Calculated properties

V3ReS6Se2 (Imm2) by rVV10 -> unit-cell volume 446.5 Å³, number of atoms in the cell 24, volume per atom 18.61 Å³